TiBa2O4 [C2/m], temperature: 200 by r2SCAN => lattice thermal conductivity along the most conductive direction at 200 K (BTE, r2SCAN) 2.28 W/m·K, worst-direction phonon thermal conductivity kph at 200 K (Boltzmann transport, r2SCAN) 1.63 W/m·K, ratio of maximum to minimum directional lattice thermal conductivity at 200 K from the Boltzmann transport equation with the r2SCAN functional 1.40, isotope-pure κph at T = 200 K, averaged over directions (BTE, r2SCAN) 1.88 W/m·K